| Formula | Symmetry | System | Functional | Ru IS vs. Ru metal [mm/s] | Ru quadrupole coupling constant [mm/s] | EFG tensor eigenvalue V_zz for Ru [×10²¹ V/m²] | EFG asymmetry parameter η at the Ru site |
|---|---|---|---|---|---|---|---|
| KLiRuBr6 | P312 | 99Ru Mössbauer spectrum | r²SCAN+rVV10 | -0.49 | 1.54 | 19.9 | 0.11 |
| CsLiRuF6 | P312 | 99Ru Mössbauer spectrum | DFT (r2SCAN) | -0.33 | -1.96 | -25.3 | 0.00 |
| Y₅Ru₂Te₂ | Cmce, #64 | 99Ru Mössbauer resonance | r²SCAN+rVV10 | 0.18 | 0.22 | 2.84 | 0.22 |
| CoRuIr₄ | Cmc2₁, #36 | 99Ru Mössbauer resonance | DFT (r2SCAN) | -0.14 | 0.16 | 2.02 | 0.72 |
| RuZnSn₄ | I4/mcm, #140 | 99Ru Mössbauer resonance | DFT (r2SCAN) | -0.67 | 0.03 | 0.37 | 0.00 |
| CaRu₂GeN | Cmcm, #63 | 99Ru Mössbauer resonance | DFT (r2SCAN) | -0.29 | 0.67 | 8.67 | 0.91 |